DFT results

C4H4CaO6 [C2/c] / r2SCAN+rVV10 / E(VB) − E(VB−1): 0.05 eV
RbKIn2Cl4 [P2/m] / r2SCAN+rVV10 / E(VB) − E(VB−1): 0.31 eV